DFT results

[DFT (r2SCAN)] tetragonal calcium lanthanum gallium nitride Ca₂LaGaN [#123]: hull distance = 14 meV per atom, atomization energy per atom = 3.99 eV atom⁻¹, N(E_F) = 0.72 per eV per atom, unrenormalised electronic heat capacity coefficient = 8.50 mJ/(mol K²), volumetric mass density = 4.22 g/cm3
[DFT (r2SCAN)] orthorhombic niobium rhodium phosphide NbRhP₂ [#62]: hull distance = 37 meV per atom, atomization energy per atom = 5.57 eV atom⁻¹, N(E_F) = 0.37 per eV per atom, unrenormalised electronic heat capacity coefficient = 3.44 mJ/(mol K²), volumetric mass density = 7.31 g/cm3
[DFT (r2SCAN)] tetragonal Sr-Nb-Ir-Al compound SrNbIr₂Al [#119]: hull distance = 55 meV per atom, atomization energy per atom = 5.86 eV atom⁻¹, N(E_F) = 0.83 per eV per atom, unrenormalised electronic heat capacity coefficient = 9.80 mJ/(mol K²), volumetric mass density = 9.80 g/cm3, heat of formation with spin-orbit effects included = -0.643 eV atom⁻¹
[r²SCAN+rVV10] monoclinic barium strontium tin arsenide Ba₂SrSn₂As₄ [#12]: hull distance = 115 meV per atom, atomization energy per atom = 3.74 eV atom⁻¹, N(E_F) = 0.12 per eV per atom, unrenormalised electronic heat capacity coefficient = 2.61 mJ/(mol K²), volumetric mass density = 5.42 g/cm3, heat of formation with spin-orbit effects included = -0.895 eV atom⁻¹
[DFT (r2SCAN)] tetragonal ordered CaMg₀.₇₅Zn₀.₂₅ [#123]: hull distance = 26 meV per atom, atomization energy per atom = 1.98 eV atom⁻¹, N(E_F) = 0.73 per eV per atom, unrenormalised electronic heat capacity coefficient = 3.42 mJ/(mol K²), volumetric mass density = 2.10 g/cm3
[DFT (r2SCAN)] tetragonal Nb-Ru-Au compound Nb₂RuAu [#139]: hull distance = 48 meV per atom, atomization energy per atom = 5.84 eV atom⁻¹, N(E_F) = 0.76 per eV per atom, unrenormalised electronic heat capacity coefficient = 7.12 mJ/(mol K²), volumetric mass density = 12.3 g/cm3, heat of formation with spin-orbit effects included = -0.227 eV atom⁻¹
[PBEsol+DMFT] hexagonal vanadium phosphide VP [#187]: Sommerfeld coefficient γ = 1.690 mJ/(mol K²)
[PBEsol+DMFT] monoclinic V-Co-Ni compound V₂Co₃Ni [#5]: Sommerfeld coefficient γ = 35.976 mJ/(mol K²)
[DFT (r2SCAN)] Ag3Zr2F14 [P-1]: isochoric heat capacity C_V at T = 50 K = 112 J/(mol K), isochoric heat capacity C_V at T = 100 K = 228 J/(mol K), isochoric heat capacity C_V at T = 200 K = 355 J/(mol K), isochoric heat capacity C_V at T = 298 K = 408 J/(mol K), isochoric heat capacity C_V at T = 600 K = 454 J/(mol K), isochoric heat capacity C_V at T = 1000 K = 467 J/(mol K)
[r²SCAN+rVV10, harmonic, at constant volume] gallium phosphide GaP: harmonic heat capacity at 298 K by r2SCAN = 43.2 J/(mol K) [lab value: heat capacity 43.8 J/(mol K) (cubic)]
[DFT (r2SCAN)] Cu₅Sn₄ in which Co and Bi respectively replace 3 of 15 Cu and 2 of 12 Sn atoms: relative formation volume ΔV_f/V_elements = -9.33 %, formation energy (E_form) = 0.00304 eV/atom, E(compound) − E(competing phases) = 0.041 eV/atom
[DFT (r2SCAN)] YCo3Ga2 [Cmmm]: hull distance = 94 meV per atom, atomization energy per atom = 4.29 eV atom⁻¹, N(E_F) = 0.33 per eV per atom, unrenormalised electronic heat capacity coefficient = 4.62 mJ/(mol K²), volumetric mass density = 7.49 g/cm3
[PBEsol+DMFT] trigonal hafnium tantalum niobium carbide HfTaNbC₃ [#156], +1.2% biaxial strain in the (11-20) plane: Sommerfeld coefficient γ = 4.242 mJ/(mol K²)
[PET-MAD, harmonic, on a structure that the potential relaxed and DFT didn't] orthorhombic Cu3 F1 S1 [#19]: edge ratio ν_high/ν_low of the lowest-lying vibrational band gap predicted by an ML potential (1 for a gapless spectrum) = 1.04, MLIP zero-point energy E_ZPE = 32.5 meV per atom, S_vib (298 K, MLIP) = 173.0 J/(mol K)
[DFT (r2SCAN)] tetragonal magnesium titanium nickel antimonide MgTiNi₂Sb₂ [#122]: isochoric heat capacity C_V at T = 50 K = 28.2 J/(mol K), isochoric heat capacity C_V at T = 100 K = 81.6 J/(mol K), isochoric heat capacity C_V at T = 200 K = 126.0 J/(mol K), isochoric heat capacity C_V at T = 298 K = 138.0 J/(mol K), isochoric heat capacity C_V at T = 600 K = 146.4 J/(mol K), isochoric heat capacity C_V at T = 1000 K = 148.8 J/(mol K)
[DFT (r2SCAN)] monoclinic ordered Zr₀.₅Ti₀.₅CrFe [#8]: hull distance = 147 meV per atom, atomization energy per atom = 4.43 eV atom⁻¹, N(E_F) = 0.59 per eV per atom, unrenormalised electronic heat capacity coefficient = 4.17 mJ/(mol K²), volumetric mass density = 6.88 g/cm3
[DFT (r2SCAN)] tetragonal V-Ni-Al compound V₂Ni₉Al [#123]: hull distance = 24 meV per atom, atomization energy per atom = 4.85 eV atom⁻¹, N(E_F) = 0.70 per eV per atom, unrenormalised electronic heat capacity coefficient = 19.9 mJ/(mol K²), volumetric mass density = 8.34 g/cm3
[DFT (r2SCAN)] tetragonal silver gallium selenide AgGaSe₂ [#84]: lowest zone-center optical phonon frequency (negative if imaginary) = 40.31 cm-1, coefficient of linear expansion at 300 K averaged over the three principal axes = 1.785 ×10⁻⁶ K⁻¹, α_⊥c(300 K) = 5.456 ×10⁻⁶ K⁻¹, linear thermal expansion coefficient parallel to the c axis at 300 K = -5.557 ×10⁻⁶ K⁻¹, thermodynamic Grüneisen parameter γ_th at 300 K = 0.032, constant-pressure heat capacity at 300 K = 95.08 J/(mol K) [lab value: AgGaSe2 (I-42d): linear thermal expansion coefficient 7.1 10⁻⁶/K (300 K), linear thermal expansion coefficient -15 10⁻⁶/K (single crystal, along c); AgGaSe2 (chalcopyrite, I-42d): linear thermal expansion coefficient 6.5 10⁻⁶/K (301 K, average over axes, X-ray powder diffraction)]
[PBEsol+DMFT] cubic V-Pt compound VPt₃ [#221], at 1.5 GPa: Sommerfeld coefficient γ = 39.384 mJ/(mol K²)
[PBEsol+DMFT] monoclinic Ge3 Nb2 Si3 Ti1 [#5]: Sommerfeld coefficient γ = 5.724 mJ/(mol K²)
[DFT (r2SCAN)] orthorhombic Mg-In compound Mg₅In₂ [#63]: hull distance = 22 meV per atom, atomization energy per atom = 2.00 eV atom⁻¹, N(E_F) = 0.36 per eV per atom, unrenormalised electronic heat capacity coefficient = 5.95 mJ/(mol K²), volumetric mass density = 3.67 g/cm3
[DFT (r2SCAN)] orthorhombic Al1 Bi1 In1 P1 [#17]: lowest zone-center optical phonon frequency (negative if imaginary) = 37.21 cm-1, coefficient of linear expansion at 300 K averaged over the three principal axes = 5.023 ×10⁻⁶ K⁻¹, thermodynamic Grüneisen parameter γ_th at 300 K = 0.618, constant-pressure heat capacity at 300 K = 92.08 J/(mol K), entropy (298.15 K) = 141.80 J/(mol K)
[PBEsol+DMFT] (101̄0) ZrNiAl-type GdPdAl surface, 18.5 Å film: Sommerfeld coefficient γ = 5.136 mJ/(mol K²)
[r²SCAN+rVV10] monoclinic Ag1 P1 Se3 [#12]: isochoric heat capacity C_V at T = 50 K = 54.0 J/(mol K), isochoric heat capacity C_V at T = 100 K = 84.0 J/(mol K), isochoric heat capacity C_V at T = 200 K = 107.0 J/(mol K), isochoric heat capacity C_V at T = 298 K = 115.5 J/(mol K), isochoric heat capacity C_V at T = 600 K = 122.0 J/(mol K), isochoric heat capacity C_V at T = 1000 K = 124.0 J/(mol K)